Calculated properties

ScNiSi3 (space group Cmmm) was studied in r2SCAN with spin–orbit coupling (remark: The undoped crystal's own electrons and holes change the coefficient by 10 μV/K or more up to 10²¹ per cm³ at 300 K, up to 10²¹ at 600 K and up to 10²¹ at 900 K, and the second set's often at heavier doping and lower temperature too. Those values hang on the overlap, and on giving electrons and holes the same relaxation time), where its intrinsic Seebeck coefficient along the c axis at 900 K equals 8 uV/K. Within HSE06 with spin–orbit coupling, CuGaOS (space group P21/c) is found to have a Seebeck coefficient at zero doping and T = 900 K of -515 uV/K. AlSiP (space group R3m) was studied in HSE06 with spin–orbit coupling, where its Seebeck tensor component S_aa at 900 K without doping equals -346 uV/K and its intrinsic Seebeck coefficient along the c axis at 900 K equals -259 uV/K. Within r2SCAN with spin–orbit coupling, alpha-B is found to have a Seebeck tensor component S_aa at 900 K without doping of 501 uV/K and an intrinsic Seebeck coefficient along the c axis at 900 K of -362 uV/K. K2Pb2O3 (space group I213) was studied in r2SCAN with spin–orbit coupling, where its Seebeck coefficient at zero doping and T = 900 K equals 173 uV/K. BaAg2TiS4 (space group I222) was studied in r2SCAN with spin–orbit coupling (remark: The undoped crystal's own electrons and holes change the coefficient by 10 μV/K or more up to 10¹⁸ per cm³ at 600 K and up to 10¹⁹ at 900 K, and the second set's often at heavier doping and lower temperature too. Those values hang on the gap, and on giving electrons and holes the same relaxation time. r2SCAN usually makes a gap too narrow. HSE06 gives these bands a gap of 1.25 eV), where its intrinsic Seebeck coefficient along the c axis at room temperature equals 318 uV/K, its intrinsic Seebeck coefficient along the c axis at 600 K equals 251 uV/K and its intrinsic Seebeck coefficient along the c axis at 900 K equals 219 uV/K. tetragonal TlS (space group I4/mcm) was studied in HSE06 with spin–orbit coupling, where its Seebeck tensor component S_aa at 600 K without doping equals -29 uV/K, its Seebeck tensor component S_aa at 900 K without doping equals -18 uV/K, its intrinsic Seebeck coefficient along the c axis at 600 K equals -664 uV/K and its intrinsic Seebeck coefficient along the c axis at 900 K equals -475 uV/K. Ba2InAsS5 (space group Cmc21) was studied in HSE06 with spin–orbit coupling, where its Seebeck tensor component S_aa at 900 K without doping equals -415 uV/K, its intrinsic b-axis thermopower at 900 K equals -916 uV/K and its intrinsic Seebeck coefficient along the c axis at 900 K equals 1003 uV/K. Within HSE06 with spin–orbit coupling, Sr2MgBi2 (space group Cmc21) is found to have an intrinsic Seebeck coefficient along the c axis at room temperature of -484 uV/K, an intrinsic Seebeck coefficient along the c axis at 600 K of -193 uV/K and an intrinsic Seebeck coefficient along the c axis at 900 K of -97 uV/K. CoP2 (space group P21/c) was studied in r2SCAN with spin–orbit coupling (remark: The undoped crystal's own electrons and holes change the coefficient by 10 μV/K or more up to 10¹⁹ per cm³ at 600 K and up to 10²⁰ at 900 K, and the second set's often at heavier doping and lower temperature too. Those values hang on the gap, and on giving electrons and holes the same relaxation time. r2SCAN usually makes a gap too narrow. HSE06 gives these bands a gap of 0.77 eV), where its undoped Seebeck coefficient along the third-best conducting direction at room temperature equals 416 uV/K, its undoped Seebeck coefficient along the third-best conducting direction at 600 K equals 259 uV/K and its undoped Seebeck coefficient along the third-best conducting direction at 900 K equals 196 uV/K. La2BiN (space group P4/nmm) was studied in r2SCAN with spin–orbit coupling (remark: The undoped crystal's own electrons and holes change the coefficient by 10 μV/K or more up to 10²⁰ per cm³ at 300 K, up to 10²⁰ at 600 K and up to 10²¹ at 900 K, and the second set's often at heavier doping and lower temperature too. Those values, of which some even have their sign reversed, hang on the overlap, and on giving electrons and holes the same relaxation time. r2SCAN can close a real gap), where its Seebeck coefficient at zero doping and T = 300 K equals -14 uV/K, its Seebeck coefficient at zero doping and T = 600 K equals -7 uV/K and its Seebeck coefficient at zero doping and T = 900 K equals 1 uV/K. Pt2CdZn (space group P4/mmm) was studied in r2SCAN with spin–orbit coupling (remark: The undoped crystal's own electrons and holes change the coefficient by 10 μV/K or more up to 10²¹ per cm³ at 300 K, up to 10²¹ at 600 K and up to 10²¹ at 900 K, and the second set's often at heavier doping and lower temperature too. Those values hang on the overlap, and on giving electrons and holes the same relaxation time), where its Seebeck coefficient at zero doping and T = 300 K equals 0 uV/K, its Seebeck coefficient at zero doping and T = 600 K equals 0 uV/K and its Seebeck coefficient at zero doping and T = 900 K equals 0 uV/K. SbS2 (space group C2/m) was studied in HSE06 with spin–orbit coupling, where its intrinsic thermopower along the most conductive direction at 900 K equals -161 uV/K, its thermoelectric power of the undoped crystal along its second-best conducting axis at 900 K equals 460 uV/K and its undoped Seebeck coefficient along the third-best conducting direction at 900 K equals -260 uV/K. Rb4OBr2 (space group I4/mmm) was studied in r2SCAN with spin–orbit coupling (remark: The undoped crystal's own electrons and holes change the coefficient by 10 μV/K or more up to 10¹⁹ per cm³ at 900 K, and the second set's often at heavier doping and lower temperature too. Those values hang on the gap, and on giving electrons and holes the same relaxation time. r2SCAN usually makes a gap too narrow. HSE06 gives these bands a gap of 1.70 eV), where its Seebeck coefficient at zero doping and T = 600 K equals -386 uV/K and its Seebeck coefficient at zero doping and T = 900 K equals -255 uV/K. Within r2SCAN with spin–orbit coupling, CdGa4Sb4Se (space group R3m) (remark: The undoped crystal's own electrons and holes change the coefficient by 10 μV/K or more up to 10¹⁸ per cm³ at 600 K and up to 10¹⁹ at 900 K, and the second set's often at heavier doping and lower temperature too. Those values, of which some even have their sign reversed, hang on the gap, and on giving electrons and holes the same relaxation time. r2SCAN usually makes a gap too narrow. HSE06 gives these bands a gap of 0.60 eV) is found to have a Seebeck coefficient at zero doping and T = 300 K of -261 uV/K, a Seebeck coefficient at zero doping and T = 600 K of -169 uV/K and a Seebeck coefficient at zero doping and T = 900 K of -172 uV/K. AgTaS3 (space group Cmcm) was studied in HSE06 with spin–orbit coupling, where its Seebeck tensor component S_aa at room temperature without doping equals -236 uV/K, its Seebeck tensor component S_aa at 600 K without doping equals -125 uV/K, its Seebeck tensor component S_aa at 900 K without doping equals -98 uV/K, its intrinsic b-axis thermopower at room temperature equals -213 uV/K, its intrinsic b-axis thermopower at 600 K equals -100 uV/K and its intrinsic b-axis thermopower at 900 K equals -60 uV/K. Cu2C3N3H3I2 (space group Cmc21) was studied in r2SCAN with spin–orbit coupling (remark: The undoped crystal's own electrons and holes change the coefficient by 10 μV/K or more up to 10¹⁹ per cm³ at 900 K, and the second set's often at heavier doping and lower temperature too. Those values hang on the gap, and on giving electrons and holes the same relaxation time. r2SCAN usually makes a gap too narrow. HSE06 gives these bands a gap of 2.00 eV), where its Seebeck coefficient at zero doping and T = 600 K equals 364 uV/K and its Seebeck coefficient at zero doping and T = 900 K equals 319 uV/K. AgSbS (space group Pnma) was studied in r2SCAN with spin–orbit coupling (remark: The undoped crystal's own electrons and holes change the coefficient by 10 μV/K or more up to 10¹⁸ per cm³ at 300 K, up to 10¹⁹ at 600 K and up to 10²⁰ at 900 K, and the second set's often at heavier doping and lower temperature too. Those values, of which some even have their sign reversed, hang on the gap, and on giving electrons and holes the same relaxation time. r2SCAN usually makes a gap too narrow), where its Seebeck coefficient at zero doping and T = 600 K equals -61 uV/K and its Seebeck coefficient at zero doping and T = 900 K equals -65 uV/K. Sn3TeS8 (space group R-3m) was studied in HSE06 with spin–orbit coupling, where its Seebeck tensor component S_aa at 600 K without doping equals -186 uV/K, its Seebeck tensor component S_aa at 900 K without doping equals -138 uV/K, its intrinsic Seebeck coefficient along the c axis at 600 K equals -558 uV/K and its intrinsic Seebeck coefficient along the c axis at 900 K equals -390 uV/K. MgBeSn2As4 (space group I-4) was studied in HSE06 with spin–orbit coupling, where its Seebeck coefficient at zero doping and T = 600 K equals -419 uV/K and its Seebeck coefficient at zero doping and T = 900 K equals -241 uV/K. Lu3BC3 (space group Cmcm) was studied in r2SCAN with spin–orbit coupling (remark: The undoped crystal's own electrons and holes change the coefficient by 10 μV/K or more up to 10²¹ per cm³ at 300 K, up to 10²¹ at 600 K and up to 10²¹ at 900 K, and the second set's often at heavier doping and lower temperature too. Those values, of which some even have their sign reversed, hang on the overlap, and on giving electrons and holes the same relaxation time. r2SCAN can close a real gap), where its Seebeck coefficient at zero doping and T = 300 K equals -4 uV/K and its Seebeck coefficient at zero doping and T = 600 K equals -6 uV/K. Within r2SCAN with spin–orbit coupling, Cu2HgGeSeS3 (space group Cm) (remark: The undoped crystal's own electrons and holes change the coefficient by 10 μV/K or more up to 10¹⁸ per cm³ at 300 K, up to 10¹⁹ at 600 K and up to 10²⁰ at 900 K, and the second set's often at heavier doping and lower temperature too. Those values, of which some even have their sign reversed, hang on the gap, and on giving electrons and holes the same relaxation time. r2SCAN usually makes a gap too narrow. HSE06 gives these bands a gap of 0.95 eV) is found to have an intrinsic thermopower along the most conductive direction at room temperature of -245 uV/K, an intrinsic thermopower along the most conductive direction at 600 K of -121 uV/K, an intrinsic thermopower along the most conductive direction at 900 K of -88 uV/K, a thermoelectric power of the undoped crystal along its second-best conducting axis at room temperature of -308 uV/K, a thermoelectric power of the undoped crystal along its second-best conducting axis at 600 K of -147 uV/K and a thermoelectric power of the undoped crystal along its second-best conducting axis at 900 K of -86 uV/K. ZrGeSe3S (space group Cmc21) was studied in r2SCAN with spin–orbit coupling (remark: The undoped crystal's own electrons and holes change the coefficient by 10 μV/K or more up to 10¹⁸ per cm³ at 900 K, and the second set's often at heavier doping and lower temperature too. Those values hang on the gap, and on giving electrons and holes the same relaxation time. r2SCAN usually makes a gap too narrow. HSE06 gives these bands a gap of 1.24 eV), where its Seebeck tensor component S_aa at 600 K without doping equals -498 uV/K, its Seebeck tensor component S_aa at 900 K without doping equals -350 uV/K, its intrinsic b-axis thermopower at 600 K equals 196 uV/K, its intrinsic b-axis thermopower at 900 K equals 204 uV/K, its intrinsic Seebeck coefficient along the c axis at 600 K equals 649 uV/K and its intrinsic Seebeck coefficient along the c axis at 900 K equals 493 uV/K. Ba3SnP3 (space group P21/c) was studied in r2SCAN with spin–orbit coupling (remark: The undoped crystal's own electrons and holes change the coefficient by 10 μV/K or more up to 10¹⁸ per cm³ at 900 K, and the second set's often at heavier doping and lower temperature too. Those values hang on the gap, and on giving electrons and holes the same relaxation time. r2SCAN usually makes a gap too narrow. HSE06 gives these bands a gap of 1.37 eV), where its Seebeck coefficient at zero doping and T = 600 K equals 298 uV/K and its Seebeck coefficient at zero doping and T = 900 K equals 241 uV/K. Within r2SCAN with spin–orbit coupling, ScSnSe3 (space group Cmc21) (remark: The undoped crystal's own electrons and holes change the coefficient by 10 μV/K or more up to 10²¹ per cm³ at 300 K, up to 10²¹ at 600 K and up to 10²¹ at 900 K, and the second set's often at heavier doping and lower temperature too. Those values, of which some even have their sign reversed, hang on the overlap, and on giving electrons and holes the same relaxation time. r2SCAN can close a real gap. HSE06 gives these bands no gap) is found to have a Seebeck tensor component S_aa at room temperature without doping of 3 uV/K, a Seebeck tensor component S_aa at 600 K without doping of 4 uV/K, a Seebeck tensor component S_aa at 900 K without doping of 3 uV/K, an intrinsic b-axis thermopower at room temperature of 4 uV/K, an intrinsic b-axis thermopower at 600 K of 11 uV/K and an intrinsic b-axis thermopower at 900 K of 20 uV/K. Ca2AuN (space group Cmcm) was studied in HSE06 with spin–orbit coupling, where its Seebeck coefficient at zero doping and T = 600 K equals 22 uV/K. Sr2CaP4 (space group Fdd2) was studied in HSE06 with spin–orbit coupling, where its Seebeck tensor component S_aa at 900 K without doping equals 233 uV/K, its intrinsic b-axis thermopower at 900 K equals -664 uV/K and its intrinsic Seebeck coefficient along the c axis at 900 K equals -455 uV/K. HoP5 (space group P21/m) was studied in r2SCAN with spin–orbit coupling (remark: The undoped crystal's own electrons and holes change the coefficient by 10 μV/K or more up to 10¹⁹ per cm³ at 600 K and up to 10²⁰ at 900 K, and the second set's often at heavier doping and lower temperature too. Those values, of which some even have their sign reversed, hang on the gap, and on giving electrons and holes the same relaxation time. r2SCAN usually makes a gap too narrow. In the DFT code and without spin-orbit coupling, HSE06 gives these bands a gap of 0.67 eV), where its Seebeck coefficient at zero doping and T = 300 K equals -130 uV/K, its Seebeck coefficient at zero doping and T = 600 K equals -110 uV/K and its Seebeck coefficient at zero doping and T = 900 K equals -110 uV/K. FeSi-type PtAl was studied in r2SCAN with spin–orbit coupling (remark: The undoped crystal's own electrons and holes change the coefficient by 10 μV/K or more up to 10²¹ per cm³ at 300 K, up to 10²¹ at 600 K and up to 10²¹ at 900 K, and the second set's often at heavier doping and lower temperature too. Those values hang on the overlap, and on giving electrons and holes the same relaxation time. HSE06 gives these bands no gap), where its Seebeck coefficient at zero doping and T = 300 K equals 20 uV/K, its Seebeck coefficient at zero doping and T = 600 K equals 34 uV/K and its Seebeck coefficient at zero doping and T = 900 K equals 40 uV/K. Ag2CdSiTe4 (space group I-42m) was studied in HSE06 with spin–orbit coupling, where its Seebeck tensor component S_aa at 600 K without doping equals -500 uV/K, its Seebeck tensor component S_aa at 900 K without doping equals -339 uV/K, its intrinsic Seebeck coefficient along the c axis at 600 K equals -457 uV/K and its intrinsic Seebeck coefficient along the c axis at 900 K equals -279 uV/K. Within r2SCAN with spin–orbit coupling, LiPrGe (space group P-62m) (remark: The undoped crystal's own electrons and holes change the coefficient by 10 μV/K or more up to 10²⁰ per cm³ at 300 K, up to 10²⁰ at 600 K and up to 10²¹ at 900 K, and the second set's often at heavier doping and lower temperature too. Those values, of which some even have their sign reversed, hang on the overlap, and on giving electrons and holes the same relaxation time. r2SCAN can close a real gap. In the DFT code and without spin-orbit coupling, HSE06 gives these bands no gap) is found to have a Seebeck coefficient at zero doping and T = 300 K of -45 uV/K, a Seebeck coefficient at zero doping and T = 600 K of -39 uV/K and a Seebeck coefficient at zero doping and T = 900 K of -28 uV/K. hexagonal WSi2 (space group P6222) was studied in HSE06 with spin–orbit coupling, where its Seebeck tensor component S_aa at room temperature without doping equals -80 uV/K, its Seebeck tensor component S_aa at 600 K without doping equals -77 uV/K, its Seebeck tensor component S_aa at 900 K without doping equals -62 uV/K, its intrinsic Seebeck coefficient along the c axis at room temperature equals -11 uV/K, its intrinsic Seebeck coefficient along the c axis at 600 K equals 43 uV/K and its intrinsic Seebeck coefficient along the c axis at 900 K equals 92 uV/K.